DFT results

At the r2SCAN+U+rVV10 level, Rb2AgFeCl6 [I4/m] shows a largest atomic moment of 4.00 μB, a magnetisation of 0.00 T and a lead of parallel spins over the best other order of -50 meV per magnetic atom. According to r2SCAN meta-GGA, tetragonal ScHf₃Cd₄ [I4/mmm] has a volume of 21.0 Å³ per atom. At the r2SCAN meta-GGA level, KGdGeS4 [P21] shows an energy of formation of -1.45 eV per atom. At the PBEsol0 level, tetragonal LaScAl₂O₆ [I4̄2m] shows a calculated band gap of 5.41 eV. At the r2SCAN meta-GGA level, rhombohedral Gd₂Cu₉Al₈ [R3̄m] shows a largest atomic moment of 7.14 μB, a magnetisation of 0.00 T, a size of the spin polarisation at Fermi level of 0.0 % and a lead of parallel spins over the best other order of -5 meV per magnetic atom. At the PET-OMAD-S (machine-learned potential) level, tetragonal SrWS₄ [I4₁/a] shows a bulk modulus of 37 GPa. At the r2SCAN meta-GGA level, tetragonal NiAgIr₂ [P4/mmm] shows a lowest optical phonon at the zone centre (negative if imaginary) of 101.9 cm⁻¹. At the DFT (PBE) level, orthorhombic Pd₂GeSi [Pmm2] shows a density of states within about 0.2 eV of the Fermi level of 0.245 states/eV per atom and a mean Fermi velocity of 7.426 10⁵ m/s. At the r2SCAN meta-GGA level, In3GaN4 [P-4m2] shows a calculated smallest direct gap of 0.224 eV. According to r2SCAN+D4, tetragonal CuKrAt [P4/nmm] has a volume of 35.5 Å³ per atom. At the r2SCAN meta-GGA level, trigonal Tl₃BiSnSe₄ [P3m1] shows a density of 7.61 g/cm³, an energy above competing phases of 31 meV/atom, a cohesive energy of 2.88 eV/atom and a states at Fermi level of 0.01 per eV per atom. According to r2SCAN+rVV10, cubic CsVBr₃ [Pm3̄m] has a bulk modulus of 34 GPa.